According to r2SCAN meta-GGA, Ti2TeS2 (P21/m) has a sulfur 3p occupation number per atom of 4.6 and an E_F-referenced center of mass of the occupied S 3p partial DOS of -4.04 eV.

According to r2SCAN meta-GGA, intermetallic MgCuAgAu (P4/nmm) has a copper 3d occupation number per atom of 9.8, an E_F-referenced center of mass of the occupied Cu 3d partial DOS of -2.81 eV, a silver 4d occupation number per atom of 9.9, an E_F-referenced center of mass of the occupied Ag 4d partial DOS of -5.02 eV, a gold 5d occupation number per atom of 9.8 and an E_F-referenced center of mass of the occupied Au 5d partial DOS of -5.04 eV.

According to r2SCAN meta-GGA, Cs₂ZnOsC₆N₆ (Fm3̄m) has a carbon 2p occupation number per atom of 2.5, a DOS-weighted average of E − E_VBM over occupied C 2p states of -3.89 eV, a nitrogen 2p occupation number per atom of 3.8 and a DOS-weighted average of E − E_VBM over occupied N 2p states of -3.63 eV.

According to r2SCAN meta-GGA, L12 GaPu₃ has a plutonium 6d occupation number per atom of 2.2, an E_F-referenced center of mass of the occupied Pu 6d partial DOS of -1.72 eV, a plutonium 5f occupation number per atom of 5.4, an E_F-referenced center of mass of the occupied Pu 5f partial DOS of -1.03 eV, a gallium 4s occupation number per atom of 0.9 and an E_F-referenced center of mass of the occupied Ga 4s partial DOS of -5.87 eV.